First-principles data

cesium gallium iodide (Cs4GaI5) [I4, no. 79] was studied in r2SCAN+rVV10, where its occupied I 5p band centre relative to the VBM equals -1.13 eV.